At the DFT (r2SCAN) level, BaSr5Au4Zn4As8 (C2/m) (at 1.5 GPa) shows a longest distance from Au to its first shell of neighbours of 2.557 Å and a change in volume of -2.506 %.